According to r2SCAN meta-GGA, HfCrMn (Pm, #6) has a unit cell volume (Z = 4) of 191.0 Å³.

At the HSE06+D3 level, Zn₂AlO₂N (Cmc2₁, #36) shows a unit cell volume of 265.7 Å³, a number of atoms in the cell of 24 and a volume per atom of 11.07 Å³.

At the SevenNet-l3i5 (machine-learned potential) level, LaGaOSe₂ (Pca2₁, #29) shows a conventional cell volume (20 atoms) of 449.1 Å³.

At the r2SCAN meta-GGA level, TaW₂Ge (P4/mmm, #123) shows a cell volume of 1285 Å³ and a number of formula units Z of 20.

At the DFT-LDA level, Au₂Ga₂Se₃Te (P3m1, #156) shows a volume of the unit cell (8 atoms) of 206.0 Å³.

At the r2SCAN+D3(BJ) level, YHI₂ (R3m, #160) shows a cell volume V (hexagonal axes, 12 atoms) of 319.7 Å³.

At the HSE06 hybrid DFT level, CoNiAl2 (P4/mmm) shows a volume of the conventional unit cell of 45.82 Å³, a number of formula units Z of 1 and a volume per atom of 11.45 Å³.

According to SevenNet-l3i5 (machine-learned potential), LiBiTi₂O₆ (Pmm2, #25) has a unit cell volume of 136.6 Å³ and a number of formula units Z of 1.

According to MEAM (force field), Ni₃Co₂ (C2/c, #15) has a cell volume of 220.6 Å³, a number of atoms in the cell of 20 and a volume per atom of 11.03 Å³.

At the MACE-MPA-0 (machine-learned potential) level, MnNiSe₂O₈ (P3̄m1, #164) (remark: not the ground state) shows a volume of the conventional unit cell of 162.9 Å³, a number of atoms in the cell of 12 and a volume per atom of 13.58 Å³.

According to r2SCAN meta-GGA, V₄SiSe₈ (F4̄3m, #216) has a unit-cell volume (Z = 4) of 1039 Å³.

According to r2SCAN+U, Cu₂ZnMn(AsO₄)₂ (P2₁/m, #11) has a cell volume V of 334.9 Å³ and a number of atoms in the cell of 28.

At the r2SCAN+rVV10 level, AgCuCdSiTe4 (I-4) shows a unit-cell volume of 467.2 Å³ and a number of atoms in the cell of 16.

At the r2SCAN meta-GGA level, Ge3Si (P3m1) shows a unit cell volume of 88.13 Å³ and a number of formula units Z of 1.

At the DFT (PBEsol) level, Pt₂ZrTeSe₅ (Cm, #8) shows a volume of the unit cell (18 atoms) of 428.6 Å³.

At the EAM (force field) level, W₄Ni₃ (Fmm2, #42) (remark: doubtful: it relaxed to a cell whose proportions differ from the given one's by over 8%) shows a unit cell volume (Z = 4) of 404.0 Å³.